Computed values

Task: estimate the PBEsol result for cubic Pt3AuAl8 (Pm-3m).
Answer: unit-cell volume 208.0 Å³ and number of atoms in the cell 12

Task: estimate the PBEsol result for tetragonal In3AlSe4 (I-42m).
Answer: unit-cell volume 409.9 Å³ and number of formula units Z 2

Q: What does PBEsol give for monoclinic Sr4MgZnSb4 (Cm)?
A: The unit-cell volume is 643.0 Å³, the number of formula units Z is 2 and the volume per atom is 32.15 Å³.

Q: What does r2SCAN+D3(BJ) give for trigonal SnTiS4 (P3m1)?
A: The unit-cell volume is 127.6 Å³ and the number of atoms in the cell is 6.

Q: What does r²SCAN give for rhombohedral CaHgBr2 (R-3m)?
A: The unit-cell volume (hexagonal axes, 12 atoms) is 440.5 Å³.

Task: estimate the OFR2 result for tetragonal RbAgCaH4 (I4mm).
Answer: unit-cell volume 252.6 Å³ and number of formula units Z 2

Task: estimate the r²SCAN result for triclinic CaCd7Zn8Se8S8 (P1).
Answer: unit-cell volume (32 atoms) 773.8 Å³ and volume per atom 24.18 Å³

Task: estimate the r²SCAN result for PrRu3B2 (P6/mmm).
Answer: unit-cell volume (6 atoms) 81.06 Å³ and volume per atom 13.51 Å³